Crystal & Symmetry & Method & C11 [GPa] & C12 [GPa] & C13 [GPa] & C22 [GPa] & C23 [GPa] & C33 [GPa] \\
\hline
Ca$_{2}$CuSn$_{2}$ & C2/m & DFT (r2SCAN) & 94.0 & 26.2 & 27.4 & 103 & 35.3 & 93.3 \\